When MoP$_2$ (molybdenum diphosphide) in Cmc2$_1$ (under biaxial strain of +1% in the (100) plane) is calculated with r²SCAN, the lowest optical phonon frequency at Γ (imaginary shown as negative) is 212.2 cm-1.
We ran r²SCAN on La$_3$Mg$_3$Ni$_2$ in C2/m and found that its crystallographic density D$_x$ is 4.99 g/cm3, its E$_{compound}$ − E$_{competing}$ phases is 22 meV/atom, its cohesive energy E$_c$ is 3.47 eV per atom and its total DOS at the Fermi energy is 0.72 per eV per atom.
We ran r2SCAN+rVV10 on F$_6$GaRh in C2/m and found that its electron effective mass along [10$\bar{1}$] is 2.0 mₑ, its electron effective mass along [101] is 2.8 mₑ and its electron effective mass along the b axis is 28 mₑ.
We ran r2SCAN+rVV10 on a bilayer with molybdenum disulfide on top of Mo$_{0.75}$W$_{0.25}$Te$_2$ and found that its E$_{bind}$ is 17.6 meV Å⁻², its vertical distance between the layers is 3.63 angstrom and its interfacial dipole shift is 0.101 eV.